At the r2SCAN level, Zn7Ga3 (P-1, No. 2) shows a formation energy of 0.06 eV per atom. According to HSE06, Hf5Sc3In (Fmm2) has a formation energy of -0.01 eV per atom. According to PET-OMAD-S (machine-learned potential), Sc2TiNb3Mo3Ga3 (Cmm2) has a formation energy of -0.29 eV per atom. According to r2SCAN, Co2Ta9Se6 (P-62m, No. 189) has a formation energy of -0.58 eV per atom. According to r2SCAN, CaEu2NbO6 (P21/c, No. 14) has a formation energy of -3.27 eV per atom. At the r2SCAN level, Sr4GaAl (P4/mmm, No. 123) shows a formation energy of -0.21 eV per atom. At the r2SCAN+rVV10 level, AlWO5 (Pmm2, No. 25) shows a formation energy of -2.38 eV per atom. According to vdW-DF3-opt1, BaAg2Sn3 (P6/mmm, No. 191) has a formation energy of -0.33 eV per atom. At the r2SCAN level, GdPt2O4 (I41/a, No. 88) shows a formation energy of -1.78 eV per atom. According to r2SCAN+U, ZnV2O4 (I41/a, No. 88) has a formation energy of -2.34 eV per atom. At the r2SCAN level, La2Ni4InAs3 (P-4m2, No. 115) shows a formation energy of -0.80 eV per atom. At the r2SCAN level, Cu5Au4 (P-1, No. 2) shows a formation energy of -0.01 eV per atom.